We ran DFT-r2SCAN on Ag2ZnAl3 in P63/mmc and found that its reflectance (λ = 450 nm) is 79 %, its reflectance (λ = 550 nm) is 80 %, its reflectance (λ = 633 nm) is 80 % and its reflectance (λ = 650 nm) is 80 %.
We ran DFT-r2SCAN on Zn₃Ga intermetallic in P2₁/m, no. 11 and found that its reflectance (λ = 450 nm) is 80 %, its reflectance (λ = 550 nm) is 76 %, its reflectance (λ = 633 nm) is 76 % and its reflectance (λ = 650 nm) is 76 %.
When CuZnP (copper zinc phosphide) in R3m, no. 160 is calculated with DFT-r2SCAN, the reflectance (λ = 450 nm) is 46 %, the reflectance (λ = 550 nm) is 40 %, the reflectance (λ = 633 nm) is 37 % and the reflectance (λ = 650 nm) is 37 %.
We ran r²SCAN+rVV10 on PbTe3 in I4/mmm and found that its reflectance (λ = 450 nm) is 80 %, its reflectance (λ = 550 nm) is 77 %, its reflectance (λ = 633 nm) is 68 % and its reflectance (λ = 650 nm) is 66 %.
When AgAuZn₁₄ intermetallic in Amm2, no. 38 is calculated with DFT-r2SCAN, the reflectance (λ = 450 nm) is 85 %, the reflectance (λ = 550 nm) is 81 %, the reflectance (λ = 633 nm) is 80 % and the reflectance (λ = 650 nm) is 80 %.
When SrRuSi2 in P21/m is calculated with DFT-r2SCAN, the reflectance (λ = 450 nm) is 44 %, the reflectance (λ = 550 nm) is 42 %, the reflectance (λ = 633 nm) is 41 % and the reflectance (λ = 650 nm) is 40 %.
When Ag₄Au₄Al intermetallic in I4/mmm, no. 139 is calculated with DFT-r2SCAN, the reflectance (λ = 450 nm) is 61 %, the reflectance (λ = 550 nm) is 83 %, the reflectance (λ = 633 nm) is 88 % and the reflectance (λ = 650 nm) is 88 %.
When Rh2TaIn in Pmmm is calculated with DFT-r2SCAN, the reflectance (λ = 450 nm) is 46 %, the reflectance (λ = 550 nm) is 49 %, the reflectance (λ = 633 nm) is 48 % and the reflectance (λ = 650 nm) is 49 %.
When ZrPd₅Al intermetallic in P4/mmm, no. 123 is calculated with DFT-r2SCAN, the reflectance (λ = 450 nm) is 64 %, the reflectance (λ = 550 nm) is 60 %, the reflectance (λ = 633 nm) is 57 % and the reflectance (λ = 650 nm) is 56 %.
When LaY₂S₄ (lanthanum yttrium sulfide) in Cmcm, no. 63 is calculated with DFT-r2SCAN, the reflectance (λ = 450 nm) is 16 %, the reflectance (λ = 550 nm) is 12 %, the reflectance (λ = 633 nm) is 10 % and the reflectance (λ = 650 nm) is 10 %.
When NbV₈W₃ intermetallic in P3m1, no. 156 is calculated with DFT-r2SCAN, the reflectance (λ = 450 nm) is 63 %, the reflectance (λ = 550 nm) is 60 %, the reflectance (λ = 633 nm) is 60 % and the reflectance (λ = 650 nm) is 60 %.
When stannite Cu₂HgSnTe₄ is calculated with r²SCAN+rVV10, the reflectance (λ = 450 nm) is 34 %, the reflectance (λ = 550 nm) is 33 %, the reflectance (λ = 633 nm) is 34 % and the reflectance (λ = 650 nm) is 34 %.